Q: What does r²SCAN+U+rVV10 give for AgVCl₅ (C2/c, #15)?
A: The electric field gradient (EFG) Vzz at silver nuclei is -17.5 ×10²¹ V/m², the η of the EFG at Ag is 0.19, the electric field gradient (EFG) Vzz at vanadium nuclei is 7.59 ×10²¹ V/m², the η of the EFG at V is 0.28, the magnitude of the V quadrupole coupling constant is 9.54 MHz and the max. NQR freq. (V) is 2.03 MHz.

Q: What does HSE06 give for the Co₃Cr₄(PO₄)₆(010) surface (P1̄, #2) (O (out of CrO₃) termination above CrO₂ (out of CrO₃) and P, from the bulk band edges)?
A: The CBM depth below vacuum is 3.57 eV.

Task: estimate the r²SCAN+rVV10 result for Y₇Ni₄Sb₃Te₆ (P31m, #157).
Answer: magnetic moment 0.00 Bohr magnetons per atom

Q: What does r2SCAN give for SrPdO(AsO4) (C2/c) (remark: has imaginary modes; without LO-TO splitting)?
A: The maximum zone-center phonon frequency (no LO-TO splitting) is 833 cm-1.

Task: estimate the r²SCAN with HSE06 band edges result for W replacing Si in 4H-SiC (P6₃mc, #186) (Wyck. 2a, frac. coords. 0 0 0).
Answer: number of unpaired spins in charge state +2 0.00, number of unpaired spins in charge state +1 1 and number of unpaired spins in charge state 0 2

Task: estimate the r2SCAN result for TiCuSn (P6₃mc, #186).
Answer: slope of ln(magnetic moment) vs. ln(volume) 13.8 and K 90.9 GPa

Task: estimate the HISS result for Ca replacing Mg (site 1 of 2) in Mg₃VO₄ (Cmmm, #65) (1 out of 12).
Answer: theoretical width of the largest electronic gap close to EF 3.622 eV, theoretical ε(lowest unoccupied) − ε(highest occupied) 3.622 eV, net μ_spin per cell 0.000 μB and highest spin moment of any atom 2.425 μB

Q: What does r²SCAN+rVV10 give for MnPt₃O₈ (R3̄m, #166)?
A: The theoretical electronic band gap of a single layer is 1.74 eV, the theoretical lowest single-layer direct bandgap is 1.77 eV and the theoretical monolayer band gap with spin-orbit coupling is 1.71 eV.

Q: What does PBEsol give for CaSc₂ZrO₆ (R3, #146) (under 5 GPa)?
A: The total (electronic + ionic) dielectric constant is 17.2.

Task: estimate the HSE06 result for B₆As (Cmce, #64).
Answer: theoretical electronic band gap 3.73 eV
Experiment gives B6As (phase not stated) a band gap of 3.47 eV (indirect).

Task: estimate the r²SCAN+rVV10 result for Ba₂Hf₃Se₈ (C2/m, #12).
Answer: density of states effective mass for electrons 1.8 m_0, electron effective density of states (Nc) at 300 K 6e+19 cm⁻³, energy difference between the first and second conduction bands 0.06 eV, hole effective mass mh* 1.1 m_0, hole DOS effective mass 3.0 m_0 and effective DOS Nv (T = 300 K) 1.3e+20 cm⁻³

Task: estimate the r2SCAN result for Ba₂YBiO₆ (R3̄, #148) (remark: without LO-TO splitting).
Answer: maximum zone-center phonon frequency (no LO-TO splitting) 691 cm-1